Simulation summary

[r2SCAN+rVV10 shifted to the HSE06 gap] NaAc2InTe4 (sodium actinium indium telluride) (P2/m): theoretical absorption edge offset above Eg = 0.94 eV, direct absorption onset at α = 10 μm⁻¹ = 3.03 eV, absorption coefficient at 589 nm from direct transitions = 1.6 per μm, maximum theoretical PV efficiency for a 0.5-micrometer-thick absorber (direct absorption only) = 11.1 %
[r2SCAN+U+rVV10] Na2SrMnBr8 (sodium strontium manganese bromide) (P2/m): Bader partial charge averaged over Na sites = 0.87 e, Bader partial charge averaged over Sr sites = 1.60 e, Bader partial charge averaged over Mn sites = 1.44 e, Bader partial charge averaged over Br sites = -0.60 e
[HSE06] TaTiNi2Ge4 (tantalum titanium nickel germanide) (P4mm), pressurized to 10 GPa: theoretical energy band gap = 0.00 eV
[r2SCAN+rVV10] amorphous Si84Ca16 oxynitride with 18% N (remark: a learned potential made the glass): harmonic specific heat at 500 K = 0.944 J/g·K, harmonic specific heat at 600 K = 1.00 J/g·K